* orthorhombic LaNiGa2 in No. 63: DFT (r2SCAN) unit cell volume (16 atoms) 308.5 Å³, volume per atom 19.28 Å³
* trigonal Mn2Sb2O7 (manganese pyroantimonate) in No. 144: r²SCAN+U cell volume 791.3 Å³, number of atoms in the cell 66
* tetragonal Li2MgAs2 in No. 113: HSEsol volume of the unit cell 199.6 Å³, number of atoms in the cell 10
* triclinic C22H19NOSe in No. 1: rVV10 unit cell volume (Z = 1) 440.3 Å³, volume per atom 10.01 Å³
* MoPt in Pmma: PET-MAD-S 1.6 (machine-learned potential) unit cell volume (4 atoms) 60.45 Å³, volume per atom 15.11 Å³
* tetragonal BaSrHfSnO6 in No. 129: DFT (PBEsol) cell volume 278.3 Å³, number of formula units Z 2
* monoclinic Pt4GeSi3 in No. 6: DFT (PBEsol) volume of the conventional unit cell (8 atoms) 121.4 Å³
* delafossite copper aluminum dioxide in No. 166: PET-OMAD-S (machine-learned potential) cell volume (hexagonal axes, Z = 3) 119.1 Å³, volume per atom 9.921 Å³
* hexagonal VSn in No. 191: DFT (r2SCAN) unit cell volume 118.4 Å³, number of formula units Z 3
* cubic Mn4Co8Pb3Sb in No. 221: DFT (r2SCAN) unit-cell volume (16 atoms) 221.1 Å³
* tetragonal Ba3SrTi4O12 in No. 107: DFT (r2SCAN) cell volume V 508.4 Å³, number of formula units Z 2
* tetragonal MgMnNi4Au2N2 in No. 139: r²SCAN+rVV10 (remark: not the ground state) unit cell volume 232.4 Å³, number of formula units Z 2, volume per atom 11.62 Å³
* Y5BSe4 in I4/m: DFT (r2SCAN) volume of the conventional unit cell (20 atoms) 465.5 Å³
* orthorhombic MgTiRuIr in No. 44: DFT (PBEsol) conventional cell volume (8 atoms) 114.6 Å³
* Ca2LaLuCu2Se6 in Pm: DFT (r2SCAN) unit cell volume 296.6 Å³, number of atoms in the cell 12
* tetragonal Hf2CuAg in No. 99: DFT (r2SCAN) unit-cell volume 72.04 Å³, number of formula units Z 1
* pyrochlore Ca2Ru2O7: r²SCAN+U volume of the unit cell 1063 Å³, number of formula units Z 8, volume per atom 12.08 Å³
* tetragonal ZrV5Au2 in No. 115: PET-OMat-S (machine-learned potential) cell volume V (8 atoms) 124.9 Å³
* FeNi2Sb in Fm-3m: DFT (r2SCAN) (remark: not the ground state) unit cell volume 213.3 Å³, number of formula units Z 4, volume per atom 13.33 Å³
* monoclinic Ca2MnSbO6 in No. 11: r²SCAN+U volume of the conventional unit cell (Z = 2) 235.6 Å³
* TiVMoRuN2 in C2: PET-MAD-S 1.6 (machine-learned potential) cell volume (12 atoms) 135.5 Å³
* orthorhombic Pt3Cd in No. 65: hybrid DFT (HSE06) cell volume 127.3 Å³, number of atoms in the cell 8, volume per atom 15.91 Å³
* orthorhombic Nb4MnRu in No. 59: PET-OMat-S (machine-learned potential) volume of the conventional unit cell (Z = 2) 196.2 Å³, volume per atom 16.35 Å³
* hexagonal HfC (hafnium(IV) carbide) in No. 186: DFT (r2SCAN) unit cell volume 125.1 Å³, number of atoms in the cell 8
* monoclinic InGaAlSbP4 in No. 6: WC unit cell volume (8 atoms) 183.1 Å³
* Sc5Ni4Cd in P4/mmm: DFT (r2SCAN) unit cell volume 168.2 Å³, number of atoms in the cell 10, volume per atom 16.82 Å³
* triclinic C14H14Cl2N2OZn in No. 2: r²SCAN+D3(BJ) volume of the unit cell (Z = 2) 718.2 Å³, volume per atom 10.56 Å³
* monoclinic CdBiI in No. 11: rVV10 volume of the conventional unit cell 220.4 Å³, number of formula units Z 2
* CH3PbNO in Pnma: r²SCAN+rVV10 conventional cell volume 383.9 Å³, number of atoms in the cell 28
* monoclinic Y2NBr3 in No. 12: DFT (PBEsol) cell volume V (Z = 4) 624.8 Å³
* rhombohedral Rh4Sb4SeS3 in No. 146: DFT (r2SCAN) cell volume V (hexagonal axes, 36 atoms) 683.6 Å³
* rhombohedral LaMnP2 in No. 166: PET-OMat-S (machine-learned potential) volume of the unit cell (hexagonal axes) 223.2 Å³, number of formula units Z 3